crystal & space group & theory & result \\
\hline
monoclinic Mn$_3$Ag$_2$O$_8$ & C2/m & DFT (PBE) & volume of the unit cell 302.4 Å³; number of formula units Z 2 \\
tetragonal Pt$_5$Ir$_2$Ni$_8$Hf$_5$ & P4/mmm & r2SCAN meta-GGA & volume of the unit cell 284.2 Å³; number of formula units Z 1 \\
hexagonal AlGaSi4As2 & P63mc & r²SCAN+rVV10 & volume of the unit cell 341.0 Å³; number of atoms in the cell 16 \\
monoclinic Nb$_3$Ti & P2/m & DFT (PBEsol) & volume of the unit cell 68.73 Å³; number of atoms in the cell 4 \\
tetragonal BeFe$_2$ & I4/mcm & r2SCAN meta-GGA & volume of the unit cell (Z = 4) 122.4 Å³ \\
tetragonal Al$_4$InAuY & P4/mmm & DFT (PBEsol) & volume of the unit cell 137.0 Å³; number of atoms in the cell 7 \\
Li2InCrO4 & I-4m2 & r²SCAN+U & volume of the unit cell (Z = 2) 157.6 Å³ \\
cubic Ni$_2$NbMg & Fm$\bar{3}$m & HSE06 hybrid DFT & volume of the unit cell 220.9 Å³; number of atoms in the cell 16 \\